First-principles data

Pt2Cd (space group P-3m1, #164)
functional: r2SCAN+SOC
unit cell volume (Z = 1): 48.93 Å³

CuAl3 (space group P4/mmm)
functional: EAM (force field)
unit cell volume: 62.19 Å³
number of atoms in the cell: 4

C9H4ClNO4 (space group P21/c)
functional: r2SCAN+rVV10
unit cell volume: 847.4 Å³
number of atoms in the cell: 76

YInSc2Te2 (space group P4mm, #99)
functional: TM
unit cell volume (Z = 1): 153.8 Å³

Rh3Pt (space group I4/mmm, #139)
functional: GGA-PBEsol
unit cell volume: 111.0 Å³
number of formula units Z: 2

Ta3W2Ru (space group Cmm2, #35)
functional: optB88-vdW
unit cell volume: 199.9 Å³
number of atoms in the cell: 12

Cr2Te3 (space group R-3)
functional: r²SCAN
unit cell volume (hexagonal axes, Z = 6): 771.4 Å³

BiSbAlS4Cl (space group Cm, #8)
functional: HSE06+D3(BJ)
unit cell volume: 332.2 Å³
number of formula units Z: 2

Cd2Ge3O8 (space group C2/m, #12)
functional: OFR2
unit cell volume (Z = 2): 297.4 Å³

BaHg2CTe (space group P3m1)
functional: PET-MAD-S 1.6 (machine-learned potential)
unit cell volume: 134.3 Å³
number of formula units Z: 1

Pd2GeSi (space group Pmc21)
functional: PET-OMAD-S (machine-learned potential)
unit cell volume (8 atoms): 121.4 Å³
volume per atom: 15.17 Å³

RuOsSi4 (space group Cm)
functional: r²SCAN
unit cell volume (Z = 2): 168.4 Å³
volume per atom: 14.03 Å³

GaAlBP3 (space group Imm2, #44)
functional: HSEsol
unit cell volume (12 atoms): 203.7 Å³

Cr23C6-type Fe23B6 (space group Fm-3m, #225)
functional: r²SCAN
unit cell volume: 1213 Å³
number of formula units Z: 4

Ba3Sr5Mg (space group Imm2)
functional: PET-MAD-S 1.6 (machine-learned potential)
unit cell volume: 959.8 Å³
number of formula units Z: 2

NiAuIn (space group Imma, #74)
functional: GGA-PBEsol
unit cell volume: 215.6 Å³
number of atoms in the cell: 12
volume per atom: 17.97 Å³

CaZr4Se8 (space group R-3m)
functional: r2SCAN+rVV10
unit cell volume (hexagonal axes): 1009 Å³
number of atoms in the cell: 39
volume per atom: 25.87 Å³

NaYbS2 (space group R-3m, #166)
functional: PET-OMat-S (machine-learned potential)
unit cell volume (hexagonal axes): 265.8 Å³
number of formula units Z: 3
volume per atom: 22.15 Å³

FrY(CO3)2 (space group C2/c, #15)
functional: r²SCAN
unit cell volume: 584.8 Å³
number of formula units Z: 4
volume per atom: 14.62 Å³

silicon monotelluride (space group P63/mmc, #194)
functional: r2SCAN+rVV10
unit cell volume (Z = 2): 98.56 Å³
volume per atom: 24.64 Å³

TlFeF6 (space group R-3)
functional: GGA-PBEsol
unit cell volume (hexagonal axes): 340.9 Å³
number of atoms in the cell: 24

V2Te3 (space group R-3)
functional: MACE-MPA-0 (machine-learned potential)
unit cell volume (hexagonal axes, Z = 6): 751.1 Å³

ordered Ba0.5Ca0.5O (space group P4/mmm, #123)
functional: r²SCAN
unit cell volume: 72.16 Å³
number of atoms in the cell: 4

c-titanium(IV) sulfide
functional: GGA-PBEsol
unit cell volume (48 atoms): 890.6 Å³

Mg4Si2O7(OH)2 (space group Imm2, #44)
functional: r2SCAN+rVV10
unit cell volume (Z = 2): 461.0 Å³

cobalt metagermanate (space group C2/c, #15)
functional: r²SCAN
unit cell volume (40 atoms): 439.6 Å³

Ta2CuAgAl2 (space group C2/m, #12)
functional: r²SCAN
unit cell volume: 183.4 Å³
number of atoms in the cell: 12
volume per atom: 15.28 Å³

YTh (space group P4/mmm)
functional: r²SCAN
unit cell volume: 65.02 Å³
number of atoms in the cell: 2

B2 ScCu (space group Pm-3m, #221)
functional: r²SCAN
unit cell volume (Z = 1): 33.94 Å³

CaMg2Bi2 (space group P-3m1)
functional: revPBE
unit cell volume (Z = 1): 157.9 Å³

CaHOF (space group R3m, #160)
functional: r2SCAN+D4
unit cell volume (hexagonal axes, Z = 3): 162.7 Å³

CsCl-type YIr
functional: GGA-PBE
unit cell volume: 40.38 Å³
number of formula units Z: 1